First-principles data

a-Al$_{2}$O$_{3}$ covered by crystalline Zr$_{3}$TaN$_{4}$, with 2 O/nm² at the interface / r2SCAN (remark: a learned potential made the glass; this method failed its lab check) / WF_eff: 3.929 eV
a-HfO$_{2}$ covered by largely disordered HfPt, with 2 O/nm² at the interface / r2SCAN (remark: a learned potential made the glass; this method failed its lab check) / WF_eff: 3.709 eV
a-HfO$_{2}$ covered by crystalline NbRu / r2SCAN (remark: a learned potential made the glass; this method failed its lab check) / WF_eff: 3.981 eV
a-HfO$_{2}$ covered by crystalline MoNbC$_{2}$ / r2SCAN (remark: a learned potential made the glass; this method failed its lab check) / WF_eff: 4.255 eV
crystalline Ni3Al on amorphous Al2O3 / r2SCAN (remark: a learned potential made the glass; this method failed its lab check) / WF_eff: 4.640 eV
Sc3Nb on amorphous Al2O3 / r2SCAN (remark: a learned potential made the glass; this method failed a lab check: effective work function on HfO₂) / WF_eff: 3.429 eV
Lu3W on amorphous ZrO2 / r2SCAN (remark: a learned potential made the glass; this method failed a lab check: effective work function on HfO₂) / WF_eff: 3.573 eV